DFT results

Task: estimate the rev-vdW-DF2 result for a nanosheet of WSnS₄ (space group C2/m) (1-layer slab) (remark: doubtful).
Answer: cleaving energy 0.4 J/m²

Q: What does r²SCAN+D3(BJ) give for a nanosheet of In₃GaTe₂Se₂ (space group Pm) (1-layer slab)?
A: The cleaving energy is 0.2 J/m².

Task: estimate the rev-vdW-DF2 result for a nanosheet of Zn₂In₂S₅ (space group R3m) (thickness of 2 layers).
Answer: cleaving energy 0.8 J/m²

Task: estimate the r²SCAN+rVV10 result for a nanosheet of TiSn₄S₅Se₅ (space group Cm) (1-layer slab).
Answer: cleaving energy 0.3 J/m²

Task: estimate the vdW-DF-cx result for a nanosheet of Ti₂Sn₃S₄Se₆ (space group Cm) (1-layer slab).
Answer: cleaving energy 0.3 J/m²